First-principles data

* Ag6Au [Fmmm]: PET-OMat-S (machine-learned potential) volume of the unit cell (28 atoms) 499.6 Å³, volume per atom 17.84 Å³
* cubic Ag$_{3}$TeO$_{4}$F [P-43m, No. 215]: HISS volume of the unit cell (Z = 1) 144.6 Å³
* hexagonal CsTmO$_{2}$ [P6$_{3}$/mmc, No. 194]: DFT-r2SCAN volume of the unit cell 142.1 Å³, number of formula units Z 2
* hexagonal trilithium arsenide [P6$_{3}$/mmc, No. 194]: DFT-r2SCAN volume of the unit cell (8 atoms) 127.5 Å³